DFT results

| compound | space group | case | theory | remark | result |
|---|---|---|---|---|---|
| Rb2VI3F | Immm, No. 71 | cell parameters taken from K2VI3F | PBEsol | - | lowest optical phonon at the zone centre (negative if imaginary) 27.94 cm⁻¹ |
| Au2AgIn | P4/mmm, No. 123 | - | PBEsol | doubtful | electron-phonon coupling constant λ 0.477 |
| Ca4Pd | Pm-3m, No. 221 | - | HISS | without LO-TO splitting | highest zone-center phonon 193 cm-1 |
| NaEuP2O7 | P21/c | - | r2SCAN shifted to the HSE06 gap | - | refractive index at 589 nm (along b) 1.70; refractive index at 589 nm (at 49° from c) 1.70; refractive index at 589 nm (at 27° from a) 1.83 |
| C35H30BrFN4O4 | P1 | - | HSE06 | - | calculated least direct gap 3.25 eV; calculated band gap with spin-orbit coupling 3.25 eV |
| a-Si–Mg–O (27.3 at.% Si, 9.1 at.% Mg and 63.6 at.% O) | - | - | r2SCAN+rVV10 | a learned potential made the glass; this method failed its lab check; its conductivities tend to be low | Allen-Feldman thermal conductivity (600 K) 1.17 W/(m K) |
| Zr2ON2 | P1, No. 1 | - | r2SCAN | - | electron mass (at 8° from [011]) 0.63 m_e; electron mass (at 7° from [101]) 0.73 m_e; electron mass (at 10° from [110]) 0.76 m_e |
| C20H20CdN2O8 | P-1 | - | r2SCAN+rVV10 shifted to the HSE06 gap | - | calculated onset above band gap 1.08 eV; onset of direct absorption at 10 per μm 4.41 eV; direct absorption at 589 nm 0.00 per μm; efficiency of an ideal solar cell 0.5 μm thick by direct absorption 2.1 % |